First-principles data

hexagonal Sc3In by OFR2 → unit cell volume (8 atoms) 182.1 Å³
LiSrVS4 [I-4] by DFT-PBE → cell volume V (14 atoms) 336.6 Å³, volume per atom 24.04 Å³
Fe3CoB4 [Pm] by WC → unit cell volume (Z = 1) 62.28 Å³
ZrAuSn [P63mc] by PET-OMAD-S (machine-learned potential) → volume of the unit cell (6 atoms) 121.3 Å³, volume per atom 20.22 Å³
InAlAsSb [Pm] by DFT (r2SCAN) → unit cell volume 229.7 Å³, number of formula units Z 2
β-cristobalite silica [I-42d] by PBEsol+D3 (remark: doubtful: it relaxed to a cell whose proportions differ from the given one's by over 8%) → unit cell volume (Z = 4) 156.4 Å³
TaNbInC [P-3m1] by DFT (LDA) → unit cell volume 121.5 Å³, number of formula units Z 2
Cs2P4S11 [C2] by r2SCAN+rVV10 → volume of the unit cell 894.9 Å³, number of atoms in the cell 34
Rb2AgSbS4 [P21/c] by r2SCAN+rVV10 → volume of the conventional unit cell (32 atoms) 907.8 Å³
CoAgSi2As2 [R3m] by MACE-MPA-0 (machine-learned potential) → unit-cell volume (hexagonal axes, Z = 3) 308.2 Å³
PaOsSn [P-62m] by DFT (r2SCAN) → conventional cell volume (9 atoms) 190.3 Å³
Mg5Zn3Se6Te2 [P1] by DFT (LDA) → conventional cell volume 407.9 Å³, number of atoms in the cell 16, volume per atom 25.50 Å³
HfNbNi6 [P-6m2] by DFT (r2SCAN) → unit cell volume (Z = 1) 98.40 Å³
zinc-blende AlP [F-43m] by r2SCAN+D3(BJ) → conventional cell volume 162.7 Å³, number of formula units Z 4
CsSeO2F [Cm] by DFT (r2SCAN) → unit-cell volume (10 atoms) 203.2 Å³
PtRu2Ni [P-6m2] by DFT-PBE → cell volume V (Z = 1) 54.61 Å³
PNO [I212121] by DFT-PBEsol → cell volume V 151.3 Å³, number of formula units Z 4
CsCdAuS2 [Cmme] by revPBE → unit cell volume (Z = 4) 648.2 Å³
Sm6O8(O2) [C2/m] by DFT (r2SCAN) → unit-cell volume (Z = 2) 463.0 Å³
Sc2InGaN4 [Amm2] by DFT-PBEsol → unit cell volume 220.1 Å³, number of atoms in the cell 16
RbCaCr4As4 [P4/mmm] by DFT-PBE → volume of the conventional unit cell (10 atoms) 217.4 Å³
CuIr [P4/mmm] by DFT-PBE → unit-cell volume 26.83 Å³, number of atoms in the cell 2, volume per atom 13.42 Å³
LaNi2BiC [Cmcm] by DFT-PBEsol → unit cell volume 349.5 Å³, number of atoms in the cell 20, volume per atom 17.47 Å³
W5Al6 [Cmmm] by DFT-PBEsol → volume of the conventional unit cell (Z = 2) 330.2 Å³, volume per atom 15.01 Å³
LiCaTeI [R3m] by DFT (LDA) → volume of the conventional unit cell (hexagonal axes, Z = 3) 437.2 Å³, volume per atom 36.44 Å³
indium monotelluride (InTe) [Fm-3m] by PET-OMAD-S (machine-learned potential) → cell volume V 232.3 Å³, number of atoms in the cell 8
W3VS8 [P-6m2] by rev-vdW-DF2 → unit-cell volume 213.2 Å³, number of atoms in the cell 12
rock-salt GaN [Fm-3m] by DFT-PBEsol → conventional cell volume (8 atoms) 75.29 Å³
In4Se3 [R-3m] by DFT-PBEsol → cell volume V (hexagonal axes) 533.2 Å³, number of atoms in the cell 21
Co3Ni4CuSi16 [R-3m] by DFT (r2SCAN) → conventional cell volume (hexagonal axes, 72 atoms) 923.8 Å³
Na2Hg2TeSe [C2/m] by optPBE-vdW → conventional cell volume 768.9 Å³, number of atoms in the cell 24
scandium oxychloride (ScOCl) [Cmcm] by r2SCAN+rVV10 → unit cell volume 234.1 Å³, number of formula units Z 4